## TlAlGeS3 (P21/m), V_S, Wyck. 2e, frac. coords [0.64, 0.25, 0.4]
r²SCAN with HSE06 band edges results
remark: further charges may be stable
number of unpaired spins in charge state +1: 1
number of unpaired spins in charge state 0: 0.00

## Ti2SeS (P-6m2), 1:1 superlattice
r2SCAN meta-GGA results
V/N: 16 Å³ per atom

## Y6WO12 (R-3), +1.2% axial strain in the [0001] direction
HSE06 hybrid DFT results
theoretical band gap: 4.7 eV

## CaAu3B (P-6m2)
LDA (VWN) results
N(E) within ~0.2 eV of EF: 0.382 states/eV per atom

## Ge3Si11 (R3m)
AM05 results
theoretical band gap: 0.5 eV

## LiAuS (Fddd)
rev-vdW-DF2 results
theoretical smallest valence-to-conduction band separation at the same k-point: 1.44 eV

## Y2Co2NiB6 (Cmmm)
r2SCAN meta-GGA results
shear modulus G: 153 GPa
elastic modulus: 367 GPa

## pyrite-type SiP2, electrons as charge carriers
HSE06+SOC results
Seebeck coefficient (1e+18 cm⁻³ doping, 300 K): 16 μV K⁻¹
Seebeck coefficient (1e+19 cm⁻³ doping, 300 K): 15 μV K⁻¹
Seebeck coefficient (1e+20 cm⁻³ doping, 300 K): 15 μV K⁻¹
Seebeck coefficient (1e+21 cm⁻³ doping, 300 K): -18 μV K⁻¹

## MoCr2Si6 (C222)
r2SCAN meta-GGA results
E_f: -0.3 eV/atom

## CsTiSe3 (P-1)
r²SCAN+rVV10 results
DOS effective mass md* of the conduction band: 3.4 mₑ
conduction band effective density of states Nc at room temperature: 1.6e+20 cm⁻³
spacing of the two lowest CBs: 0.22 eV
hole effective mass: 1.2 mₑ
hole density-of-states effective mass: 1.6 mₑ
effective valence band density of states (300 K): 5.1e+19 cm⁻³

## La2ZnPtO6 (P21/c), Pt_Zn
r²SCAN with HSE06 band edges results
remark: further charges may be stable
transition level ε(2+/+) measured from the VBM: 1.80 eV
transition level ε(2+/+) measured down from the CBM: 1.55 eV
transition level ε(+/0) measured from the VBM: 2.12 eV
transition level ε(+/0) measured down from the CBM: 1.22 eV
transition level ε(0/-) measured from the VBM: 2.75 eV

## Y6RhP2S3 (C2/m)
r2SCAN meta-GGA results
average Bader volume per Y atom: 15.2 Å^3
average Bader volume per Rh atom: 31.3 Å^3
average Bader volume per P atom: 29.9 Å^3
average Bader volume per S atom: 28.2 Å^3